a hydrogen-like model (on r²SCAN+rVV10's band mass) gives a phosphorus atom occupying a tellurium lattice site (P_Te) in ordered GeTe0.25Se0.75 (Pmn21) (remark: a hydrogen-like estimate) a defect's acceptor level, above the valence-band top of 0.00 eV and a defect's deepest level, from the nearer band edge of 0.00 eV.

a hydrogen-like model (on r²SCAN+rVV10's band mass) gives interstitial O in BiSb7Te12 (C2/m) (remark: a hydrogen-like estimate) a defect's acceptor level, above the valence-band top of 0.00 eV and a defect's deepest level, from the nearer band edge of 0.00 eV.